formula & symmetry & theory & result & expt. \\
\hline
tetragonal BeS & P42/mnm, #136 & AFQMC & E_coh 4.519 eV/atom & BeS (zincblende, F-43m): cohesive energy 200.8 kcal/mol \\
orthorhombic Ce4Cl2OS4 & Cmc21, #36 & r²SCAN & E_coh 5.72 eV/atom; mass per unit volume 4.97 g/cm³ & - \\
tetragonal AsLi2NPu & I4/mcm, #140 & r²SCAN & E_coh 3.87 eV/atom; mass per unit volume 7.37 g/cm³; formation energy per atom including spin-orbit coupling -1.072 eV/atom & - \\
rhombohedral Ca3La2 & R-3m, #166 & r²SCAN & E_coh 2.82 eV/atom; mass per unit volume 3.17 g/cm³ & - \\